crystal & symmetry & functional & remark & result \\
\hline
cubic Ti & Fm-3m, No. 225 & PET-OMat-S (machine-learned potential) & - & cell volume V 68.97 Å³; number of atoms in the cell 4 \\
rhombohedral AlB$_{5}$N$_{6}$ & R3, No. 146 & DFT (LDA) & - & cell volume V (hexagonal axes) 232.3 Å³; number of atoms in the cell 36 \\
orthorhombic NbFeNiAs & Cmcm, No. 63 & r2SCAN+rVV10 & - & cell volume V 445.1 Å³; number of formula units Z 8; volume per atom 13.91 Å³ \\
trigonal BaIrSnO$_{6}$ & P312, No. 149 & MACE-MPA-0 (machine-learned potential) & not the ground state & cell volume V (Z = 1) 148.3 Å³; volume per atom 16.48 Å³ \\
hexagonal Sc$_{2}$Ru$_{2}$AsP & P-6, No. 174 & DFT (LDA) & - & cell volume V 268.3 Å³; number of formula units Z 3; volume per atom 14.91 Å³ \\
rhombohedral Rb$_{2}$AuBr & R-3m, No. 166 & SevenNet-0+D3(BJ) (machine-learned potential) & doubtful: it relaxed to a cell whose proportions differ from the given one's by over 8% & cell volume V (hexagonal axes) 495.3 Å³; number of atoms in the cell 12; volume per atom 41.28 Å³ \\
monoclinic PbCu$_{2}$O$_{3}$ & P2/m, No. 10 & DFT (r2SCAN) & - & cell volume V (Z = 1) 81.96 Å³; volume per atom 13.66 Å³ \\
tetragonal Sc$_{2}$Zr$_{2}$CoNiZn$_{2}$ & I4mm, No. 107 & DFT-PBEsol & - & cell volume V (Z = 2) 265.8 Å³ \\
tetragonal KBiTi$_{2}$O$_{6}$ & P4mm, No. 99 & r2SCAN+D3(BJ)-ATM & - & cell volume V 124.7 Å³; number of formula units Z 1 \\
tetragonal Cd$_{2}$SnSiP$_{4}$ & I-42m, No. 121 & DFT (r2SCAN) & - & cell volume V 372.0 Å³; number of formula units Z 2 \\
CsPdTe & C2/m & DFT (r2SCAN) & - & cell volume V 441.5 Å³; number of formula units Z 4 \\
lime (CaO) & - & r2SCAN+rVV10 & - & cell volume V 109.2 Å³; number of formula units Z 4 \\
chalcopyrite CuInS$_{2}$ & I-42d, No. 122 & DFT (r2SCAN) & - & cell volume V 339.4 Å³; number of formula units Z 4 \\
tetragonal Mn$_{4}$Co$_{3}$Ni & I4/mmm, No. 139 & MEAM (force field) & - & cell volume V 182.6 Å³; number of atoms in the cell 16; volume per atom 11.42 Å³ \\
monoclinic Ba$_{5}$Ac$_{2}$Nb$_{16}$O$_{40}$ & Pm, No. 6 & DFT (r2SCAN) & - & cell volume V 866.2 Å³; number of formula units Z 1 \\
hexagonal Sm$_{3}$AgSiS$_{7}$ & P6$_{3}$, No. 173 & DFT (r2SCAN) & - & cell volume V 515.5 Å³; number of formula units Z 2 \\
monoclinic LiRh$_{6}$In$_{5}$ & C2/m, No. 12 & DFT-PBEsol & - & cell volume V (24 atoms) 376.6 Å³ \\
triclinic C$_{15}$H$_{18}$N$_{2}$O$_{2}$S & P-1, No. 2 & r2SCAN+rVV10 & - & cell volume V 711.4 Å³; number of formula units Z 2; volume per atom 9.360 Å³ \\
tetragonal HgCl & I4/mmm, No. 139 & r2SCAN-L & - & cell volume V 228.5 Å³; number of atoms in the cell 8 \\
tetragonal Nb$_{5}$Ni & P4/mmm, No. 123 & hybrid DFT (HSE06) & - & cell volume V 99.77 Å³; number of atoms in the cell 6 \\
triclinic NiPt$_{17}$S$_{36}$ & P-1, No. 2 & HSE06+D3 & - & cell volume V (Z = 1) 968.8 Å³ \\
tetragonal NaAgAl$_{2}$Te$_{4}$ & I-4, No. 82 & r2SCAN+rVV10 & - & cell volume V (16 atoms) 509.6 Å³ \\
hexagonal WS$_{3}$ & P6/mmm, No. 191 & DFT (LDA) & - & cell volume V 322.0 Å³; number of atoms in the cell 12 \\
monoclinic C$_{11}$H$_{12}$F$_{3}$NO$_{2}$ & P2$_{1}$, No. 4 & r2SCAN+rVV10 & - & cell volume V (58 atoms) 530.7 Å³ \\
trigonal Ga$_{2}$AsSb & P3m1, No. 156 & DFT (r2SCAN) & - & cell volume V 103.2 Å³; number of formula units Z 1 \\
AlCu3 & Pmmm & RPBE & - & cell volume V (4 atoms) 52.22 Å³; volume per atom 13.05 Å³ \\
rhombohedral Pt$_{2}$Pb$_{5}$ & R-3m, No. 166 & WC & - & cell volume V (hexagonal axes) 565.3 Å³; number of formula units Z 3 \\
tetragonal BaAl$_{2}$SnO$_{6}$ & P4/mmm, No. 123 & DFT-PBEsol & - & cell volume V 107.6 Å³; number of formula units Z 1; volume per atom 10.76 Å³ \\
orthorhombic Ti$_{2}$Ge$_{3}$Si & Pmma, No. 51 & DFT (r2SCAN) & - & cell volume V 187.2 Å³; number of formula units Z 2 \\
orthorhombic SrLaIn & Pnma, No. 62 & DFT (r2SCAN) & - & cell volume V (Z = 4) 419.8 Å³ \\
orthorhombic CoBr$_{2}$ & Pnnm, No. 58 & r2SCAN+U+rVV10 & - & cell volume V (Z = 2) 143.4 Å³ \\
PtNiCu3Al5 & P4mm & DFT (r2SCAN) & - & cell volume V (Z = 1) 129.6 Å³; volume per atom 12.96 Å³ \\